hexagonal CsNbS2 [P-6m2] was studied in DFT (PBEsol), where its V/N equals 21.7 A^3/atom.

The point defect Al_Sn in rhombohedral SnSbAs2 [R3m] (on 1 of 7 sublattice sites) was studied in HSE06 hybrid DFT, where its D(E) averaged from about 0.4 eV below to about 0.4 eV above EF equals 0.329 states/eV per atom.

tetragonal Rh6PdPt [P4/mmm] was studied in r2SCAN meta-GGA, where its wavelength of the dip in reflectivity equals 420 nm and its reflectance R(λ_dip) equals 76 %.

monoclinic C4H12N6 [P21/c] was studied in r2SCAN+rVV10, where its calculated band gap Eg equals 4.84 eV.